* CsTbS₂ (R3̄m, no. 166): HSE06 (remark: 4f levels left out) calculated smallest direct gap 3.59 eV
* hexagonal close-packed ruthenium, +3% uniaxial strain along [11-20], other dimensions held: HSE06 lowest optical phonon frequency at Γ (imaginary shown as negative) 208.1 cm^-1
* Ca₂MnZrO₆ (P2₁/c, no. 14), at 300 K: r2SCAN+U lattice thermal conductivity along the a axis within a single 100 nm grain 4.4 W/m-K, b-axis κ_ph within one 100 nm crystallite 4.1 W/m-K, κ_L along c in a single 100 nm grain 4.3 W/m-K
* YIr₂GeP (I4mm, no. 107): vdW-DF2 (remark: doubtful: it includes the strain energy of another functional's geometry) formation energy -0.5 eV atom⁻¹
* Ca₄Pt₇Ge₆ (Im3̄m, no. 229): r2SCAN calcium electric field gradient (V_zz) 5.28 ×10²¹ V/m², calcium electric field gradient (EFG) asymmetry parameter 0.00, Ca NQCC (absolute value) 5.21 MHz, highest ν_NQR(Ca) 1.12 MHz, germanium electric field gradient (V_zz) 2.05 ×10²¹ V/m², germanium electric field gradient (EFG) asymmetry parameter 0.00
* alpha-Bi₂SeO₅, -0.8% uniaxial strain along [001]: rVV10 lowest optical phonon frequency at Γ (imaginary shown as negative) 13.25 cm^-1
* TiPtSi (Pnma, no. 62): r2SCAN G 105 GPa, modulus of elasticity 268 GPa, lateral contraction ratio ν 0.28, mass per unit volume 10.2 g cm⁻³, bulk modulus under hydrostatic loading 203 GPa, universal anisotropy index A^U 0.12
* cubic NaCl (100)/rhombohedral NaScO₂ (101̄4) interface: r2SCAN+rVV10 ideal work of separation (W_sep) 0.320 J/m2, shortest distance across the interface 2.46 Å, interface dipole Δ 0.260 eV
* RhSe₂ (rhodium diselenide) (Pnnm, no. 58): r2SCAN rhodium electric field gradient (V_zz) 4.58 ×10²¹ V/m², rhodium electric field gradient (EFG) asymmetry parameter 0.62, selenium electric field gradient (V_zz) 19.6 ×10²¹ V/m², selenium electric field gradient (EFG) asymmetry parameter 0.41
* Ag₂BeSnS₄ (I4̄2m, no. 121), (110)-oriented surface: r2SCAN+rVV10 γ_surf 0.6 J/m2
* LiRh (P6̄m2, no. 187): r2SCAN formation energy -0.2 eV atom⁻¹
* cubic Cu (100) deposited on orthorhombic BiGaO₃ (001), fit 3: r2SCAN+rVV10 with HSE06 band edges (remark: this method failed a lab check: a barrier's change between two metals on one substrate) n-type Schottky barrier height 0.535 eV, p-type Schottky barrier height 2.41 eV
* Sc₅Y₃N₈ (R3̄m, no. 166): PET-MAD-S 1.6 (machine-learned potential) lowest optical phonon frequency at Γ (imaginary shown as negative) 74.73 cm^-1, κ_l,avg (300 K) 11.39 W/m-K, in-plane (⊥ c) lattice thermal conductivity at 300 K 12.10 W/m-K, c-axis lattice thermal conductivity at 300 K 9.983 W/m-K, orientation-averaged phonon thermal conductivity at 300 K for isotopically pure material 11.39 W/m-K
* ZrTiInN (P3̄m1, no. 164): r2SCAN imaginary part of the interband dielectric function at 3 eV 13, imaginary part of the interband dielectric function at 5 eV 11
* Pt2NiIn (I4/mmm): r2SCAN d_NN(Pt–In) 2.76 Å, d_NN(Pt–Ni) 2.76 Å
* LiPuO₄ (P2₁/c, no. 14): r2SCAN+U d_NN(Pu–O) 1.81 Å, d_NN(Li–O) 2.00 Å
* tetragonal FePt (101)/monoclinic Lu₂SiO₅ (111̄) interface: r2SCAN+rVV10 shortest distance across the interface 2.03 Å, interface dipole Δ 1.51 eV
* glassy C₈N₁₈O₉Si₆₅ (2.671 g/cm3): r2SCAN+rVV10 (remark: a learned potential made the glass) pressure 0.1 GPa
* RbGdTe₂O₈ (C2/c, no. 15): r2SCAN Gd NQCC (absolute value) 194 MHz, highest ν_NQR(Gd) 106 MHz, tellurium electric field gradient (V_zz) 12.7 ×10²¹ V/m², tellurium electric field gradient (EFG) asymmetry parameter 0.92
* Li₂SrPbAs₂ (P3̄m1, no. 164): SevenNet-l3i5 (machine-learned potential) lowest optical phonon frequency at Γ (imaginary shown as negative) 46.16 cm^-1
* orthorhombic Sb₂S₃ (100) deposited on tetragonal BaMoO₄ (001): r2SCAN+rVV10 with HSE06 band edges valence-band edge of Sb₂S₃ above that of BaMoO₄ 2.44 eV, conduction-band edge of Sb₂S₃ above that of BaMoO₄ -1.30 eV
* CaBiRuO₆ (P3̄1c, no. 163), at 300 K: r2SCAN wavenumber below which modes carry 50% of the heat in a polycrystal with 100 nm grains 69 cm^-1, wavenumber below which modes carry 90% of the heat in a polycrystal with 100 nm grains 193 cm^-1
* NaTlTe₂ (P4̄m2, no. 115): PBEsol lowest optical phonon frequency at Γ (imaginary shown as negative) 14.14 cm^-1
* K₃Ir(CN)₆ (Pbcn, no. 60): r2SCAN first-order pressure coefficient of the electronic gap -22.7 meV/GPa, calculated ∂E_g/∂(ln V) 0.41 eV, calculated derivative of the smallest direct gap with respect to ln V 0.59 eV, bulk modulus under hydrostatic loading 17.9 GPa